* orthorhombic Y$_3$SbSe (#62): r2SCAN+rVV10 N(E$_F$) with SOC 0.51 per eV per atom
* HfVBr6 (P-31m), spins up-up-down: r2SCAN+D3(BJ) highest spin moment of any atom 2.445 μ_B, total energy difference ΔE relative to the FM-initialised state -20.72 meV per V atom